Simulation summary

[r²SCAN] Mg2TaN3 (C2/m): electron effective mass m* = 0.41 m_e
[TM] ordered Ga0.625Al0.375Sb0.25As0.75 (Amm2): electron effective mass m* = 0.08 m_e
[HSE06 with spin-orbit coupling where it matters, over all directions] ZnHfN2 (P3m1): electron effective mass m* = 0.88 m_e
[r²SCAN] ordered Rb1.5Na0.5OsO4 (P-3m1): electron effective mass m* = 8.80 m_e
[GAM] NaIn2Cl3 (Immm): electron effective mass m* = 0.50 m_e
[r2SCAN+D3(BJ)] Ca2CdI6 (C2/m) (remark: doubtful): electron effective mass m* = 0.41 m_e
[TASK] VSnO4 (P-421m), 2:2 superlattice (remark: doubtful): electron effective mass m* = 4.30 m_e
[r2SCAN+rVV10] RbYMnSe3 (Cmcm): electron effective mass m* = 2.80 m_e
[r²SCAN] Na3AmF8 (I4/mmm): electron effective mass m* = 9.20 m_e
[r2SCAN+rVV10] ZnAl2Br8 (C2/m): electron effective mass m* = 0.85 m_e
[r²SCAN] Na5AuO2(CO3) (Pmm2): electron effective mass m* = 0.91 m_e
[r²SCAN] TlO(OH) (Pmn21): electron effective mass m* = 0.21 m_e
[r2SCAN+rVV10] C13H10CdCl2N6 (P-1): electron effective mass m* = 2.60 m_e
[r²SCAN] Na6CoSe4 (P63mc): electron effective mass m* = 7.10 m_e
[r2SCAN+SOC] fergusonite lutetium orthoniobate, ε_[010] = +2%, uniaxial: electron effective mass m* = 1.81 m_e
[r2SCAN+rVV10] Cs3SrPb2Cl9 (P-3m1): electron effective mass m* = 0.67 m_e
[r2SCAN+rVV10] Sr2EuSbBr3 (P4/mmm): electron effective mass m* = 0.43 m_e
[SG4] Ca3SnF2 (Cmcm), at 0.5 GPa (remark: doubtful): electron effective mass m* = 0.58 m_e
[rVV10] C3Br6 (P-1): electron effective mass m* = 1.60 m_e
[r2SCAN+rVV10] RbGaGeSe3 (Cmcm): electron effective mass m* = 0.19 m_e
[LDA] Ba3CdO4 (Cmmm): electron effective mass m* = 0.32 m_e
[r2SCAN+rVV10] Rb3Ca2MgCl9 (P-3m1): electron effective mass m* = 0.42 m_e
[r2SCAN+rVV10] PtAuCl4 (P-1): electron effective mass m* = 2.30 m_e
[r2SCAN+U] TbCoO3 (Pnma): electron effective mass m* = 1.30 m_e